Calculated properties

Crystal	Symmetry	System	Method	Remark	Result
rhombohedral Sb2Te3	R-3m	-	MACE-MPA-0+D3(BJ) (machine-learned potential)	-	min. optical phonon freq. at Γ (imag. as negative) 55.86 1/cm
HfSn$_{2}$	Cmcm	ε$_{biax}$ = -0.75% in the (001) plane	MACE-MPA-0 (machine-learned potential)	-	min. optical phonon freq. at Γ (imag. as negative) 64.75 1/cm
RuRhZnSn	F$\bar{4}$3m	-	r2SCAN	doubtful: differences from other cells or methods may come from unequal k-meshes, smearings or other settings	min. optical phonon freq. at Γ (imag. as negative) 176.7 1/cm
V$_{4}$Cr	R$\bar{3}$m	under 12 GPa pressure	HSE06	-	min. optical phonon freq. at Γ (imag. as negative) 232.8 1/cm
LaGeN2F	Cmcm	-1.6% uniaxial strain along [100]	HSE06	-	min. optical phonon freq. at Γ (imag. as negative) 57.01 1/cm
V$_{2}$S$_{3}$	R$\bar{3}$c	under 2 GPa pressure	PET-MAD-S 1.6 (machine-learned potential)	-	min. optical phonon freq. at Γ (imag. as negative) 159.5 1/cm
MgZn$_{5}$CdS$_{7}$	Cm	-	HSE06	-	min. optical phonon freq. at Γ (imag. as negative) 44.06 1/cm
ZnLaPt$_{2}$Al$_{2}$	P$\bar{3}$m1	using the MgLaPt$_{2}$Al$_{2}$ cell parameters	HSE06	-	min. optical phonon freq. at Γ (imag. as negative) 57.58 1/cm
LiPbSb	F-43m	-	LDA	-	min. optical phonon freq. at Γ (imag. as negative) 108.5 1/cm
Hf$_{2}$PtAl$_{3}$	Cmmm	-	PBEsol	-	min. optical phonon freq. at Γ (imag. as negative) 87.26 1/cm
NiSi	Pmmn	applied [010]–[100] shear of +1.5%	r2SCAN	-	min. optical phonon freq. at Γ (imag. as negative) 184.7 1/cm
TiSi$_{3}$C$_{4}$	P3m1	-	PET-OMAD-S (machine-learned potential)	-	min. optical phonon freq. at Γ (imag. as negative) 115.8 1/cm; orientation-averaged phonon thermal conductivity at 300 K 139.0 W/m·K; basal-plane (⊥ c) lattice thermal conductivity at T = 300 K 176.9 W/m·K; c-axis phonon thermal conductivity κ$_{ph}$ at T = 300 K 63.26 W/m·K; average κ$_{L}$ at 300 K (isotopically pure) 156.7 W/m·K
V$_{2}$Ru	P$\bar{3}$m1	-	r2SCAN	-	min. optical phonon freq. at Γ (imag. as negative) 208.2 1/cm
Mg2Si	Fm-3m	-1.2% uniaxial strain along [001]	HSE06	-	min. optical phonon freq. at Γ (imag. as negative) 262.3 1/cm
SrGaAlTe4	P4/nbm	-	PET-OMat-S+D3(BJ) (machine-learned potential)	-	min. optical phonon freq. at Γ (imag. as negative) 35.45 1/cm
Ba$_{4}$H$_{4}$At$_{3}$I	I4mm	-	PBEsol	-	min. optical phonon freq. at Γ (imag. as negative) 48.65 1/cm; ⟨ε$_{∞}$⟩ 5.269; zero-frequency electronic refractive index (directional average) 2.296; optical birefringence (extraordinary minus ordinary) 0.023